compound & symmetry & system & method & remark & thermoelectric power at 300 K and a carrier density of 1e+18 cm⁻³ [μV/K] & thermoelectric power at 300 K and a carrier density of 1e+19 cm⁻³ [μV/K] & thermoelectric power at 300 K and a carrier density of 1e+20 cm⁻³ [μV/K] & thermoelectric power at 300 K and a carrier density of 1e+21 cm⁻³ [μV/K] \\
\hline
MgPTe3 & C2/m & mobile holes (h⁺) & HSE06 + SOC & - & 552 & 357 & 178 & 48 \\
SrGeO3 & Pm-3m & holes & r²SCAN + SOC & The undoped crystal's own electrons and holes change the coefficient by 10 μV/K or more up to 10¹⁹ per cm³ at 900 K, and the second set's often at heavier doping and lower temperature too. Those values hang on the gap, and on giving electrons and holes the same relaxation time. r2SCAN usually makes a gap too narrow. HSE06 gives these bands a gap of 2.01 eV & 702 & 504 & 310 & 137 \\
Zn2GeTe4 & I-42m & electrons & HSE06 + SOC & - & -397 & -207 & -80 & -32 \\
rock salt LaAs & Fm-3m & electron carriers & HSE06 + SOC & - & -35 & -41 & -54 & -19 \\